Computed values

- Mn3VCr3Ru in Pmmm: OFR2 (remark: doubtful) conventional cell volume 98.40 Å³, number of atoms in the cell 8
- Ba2CaCl6 (barium calcium chloride) in Immm: r2SCAN+rVV10 unit-cell volume (Z = 2) 534.4 Å³, volume per atom 29.69 Å³
- beta-BiFeO3 in Pnma: HSE06 unit-cell volume (20 atoms) 238.0 Å³
- HfMo3Cr2N6 (hafnium molybdenum chromium nitride) in P3m1: PBEsol conventional cell volume 113.5 Å³, number of atoms in the cell 12